Calculated properties

Formula & System & Functional & Remark & Charge state stable across the entire band gap [e] \\
\hline
c-BAs & Si-H pair (Si$_{\mathrm{B}}$–H$_{\mathrm{i}}$) & HSE06 & shallow levels aren't counted & 0 \\
zinc selenide (ZnSe) & In-Li pair (In$_{\mathrm{Zn}}$–Li$_{\mathrm{Zn}}$) & HSE06 & shallow levels aren't counted & 0 \\
indium phosphide (InP) & substitutional S on the P site & HSE06 & shallow levels aren't counted & 1 \\